Compound & Space group & Functional & Result \\
\hline
Ba2CdAl7 & P-4m2 & r²SCAN & ΔE$_{hull}$ 5 meV atom⁻¹; cohesive energy E$_{c}$ 3.31 eV/atom; Fermi-level density of states 0.25 per eV per atom; band value of the electronic specific heat coefficient 5.9 mJ/(mol K²); crystal density 3.97 g/cm^3 \\
PdTi3Te6 & R-3 & r²SCAN & ΔE$_{hull}$ 27 meV atom⁻¹; cohesive energy E$_{c}$ 3.93 eV/atom; Fermi-level density of states 0.48 per eV per atom; band value of the electronic specific heat coefficient 11.3 mJ/(mol K²); crystal density 6.63 g/cm^3; E$_{form}$ (SOC) -0.747 eV/atom \\